DFT results

| Formula | Space group | Case | Functional | Result |
|---|---|---|---|---|
| ScWCr4 | F-43m | - | r²SCAN-L | density of states within about 0.4 eV of the Fermi level 0.730 states/eV per atom |
| Ca4Mg | I4/m | neutral magnesium antisite on the calcium site, supercell of 25 atoms | r²SCAN+D3(BJ)-ATM | density of states within about 0.4 eV of the Fermi level 1.002 states/eV per atom |
| ZrFe4Si2 | P4_2/mnm | - | r²SCAN+rVV10 | density of states within about 0.4 eV of the Fermi level 0.648 states/eV per atom; spin polarisation near the Fermi level -21.09 %; largest spin moment on one atom 2.455 μB |
| Ba3NbFe2S9 | P-3m1 | - | DFT-PBEsol | density of states within about 0.4 eV of the Fermi level 0.557 states/eV per atom; spin polarisation near the Fermi level -31.57 %; largest spin moment on one atom 2.650 μB |